DFT results

Formula & Space group & Functional & Remark & Result \\
\hline
BaSrTi$_{2}$O$_{6}$ & P4/mmm, no. 123 & CHGNet 0.3.0 (machine-learned potential) & - & volume of the conventional unit cell (10 atoms) 127.0 Å³ \\
fluorite-type SnO$_{2}$ & - & LAK & - & volume of the conventional unit cell (Z = 4) 132.9 Å³ \\
PbCd$_{4}$S$_{4}$Se & I$\bar{4}$m2, no. 119 & DFT-LDA & - & volume of the conventional unit cell 522.6 Å³; number of formula units Z 2 \\
Hf$_{2}$ZrN$_{4}$ & Cmcm, no. 63 & r²SCAN & - & volume of the conventional unit cell (Z = 4) 333.5 Å³ \\
WRu$_{2}$N$_{3}$ & P$\bar{6}$m2, no. 187 & GGA-PBEsol & - & volume of the conventional unit cell (6 atoms) 60.64 Å³ \\
In$_{3}$Ga$_{2}$AlP$_{2}$As$_{4}$ & P1, no. 1 & MACE-MPA-0 (machine-learned potential) & - & volume of the conventional unit cell (12 atoms) 306.0 Å³ \\
Hf$_{2}$ZrTiO$_{8}$ & Cm, no. 8 & r²SCAN & - & volume of the conventional unit cell 321.1 Å³; number of atoms in the cell 24 \\
CuAgHPS$_{4}$ & P1, no. 1 & r²SCAN & - & volume of the conventional unit cell 146.9 Å³; number of formula units Z 1 \\
AuCu3-type ScIn3 & Pm-3m & r²SCAN & - & volume of the conventional unit cell 90.60 Å³; number of atoms in the cell 4 \\
FeNbO$_{4}$ & C2/m, no. 12 & r2SCAN+U & - & volume of the conventional unit cell (Z = 4) 307.4 Å³; volume per atom 12.81 Å³ \\
BiSbTe$_{3}$ & R3m, no. 160 & PBE+D3 & - & volume of the conventional unit cell (hexagonal axes) 498.7 Å³; number of formula units Z 3; volume per atom 33.25 Å³ \\
PtPdNi$_{4}$ & F$\bar{4}$3m, no. 216 & mBEEF & doubtful: the cell isn't fully relaxed & volume of the conventional unit cell 286.2 Å³; number of atoms in the cell 24; volume per atom 11.93 Å³ \\
L21 FeCo$_{2}$Ge & - & SevenNet-l3i5 (machine-learned potential) & - & volume of the conventional unit cell (Z = 4) 188.6 Å³; volume per atom 11.79 Å³ \\
MgTlCl$_{3}$ & Pm$\bar{3}$m, no. 221 & AM05 & - & volume of the conventional unit cell (5 atoms) 123.9 Å³ \\
K2Li2HfS4 & C2/m & HSE & - & volume of the conventional unit cell (Z = 2) 385.9 Å³ \\
Ca$_{2}$W$_{2}$N$_{5}$ & C2/m, no. 12 & r2SCAN+D3(BJ) & - & volume of the conventional unit cell (18 atoms) 258.6 Å³ \\
Ga$_{3}$Hf$_{4}$N$_{4}$Cl$_{4}$ & P$\bar{1}$, no. 2 & r2SCAN+rVV10 & - & volume of the conventional unit cell (60 atoms) 1088 Å³; volume per atom 18.14 Å³ \\
VN & P63/mmc & r²SCAN & - & volume of the conventional unit cell (4 atoms) 34.49 Å³; volume per atom 8.621 Å³ \\
In$_{2}$GaAlN$_{4}$ & C2, no. 5 & PET-OMat-S (machine-learned potential) & - & volume of the conventional unit cell 214.6 Å³; number of formula units Z 2; volume per atom 13.41 Å³ \\
MgLaAu2Zn2 & P-3m1 & PET-OMat-S (machine-learned potential) & - & volume of the conventional unit cell (6 atoms) 125.1 Å³ \\
Hf2Au & I4/mmm & AM05 & - & volume of the conventional unit cell (6 atoms) 117.9 Å³ \\
Ag3RhHfO5 & Cc & r²SCAN & - & volume of the conventional unit cell (Z = 16) 2235 Å³ \\
AcInSe$_{2}$ & I4$_{1}$/amd, no. 141 & optB86b-vdW & - & volume of the conventional unit cell (Z = 4) 517.8 Å³ \\
LaTcO$_{4}$Cl & C2/m, no. 12 & r²SCAN & - & volume of the conventional unit cell 540.7 Å³; number of atoms in the cell 28; volume per atom 19.31 Å³ \\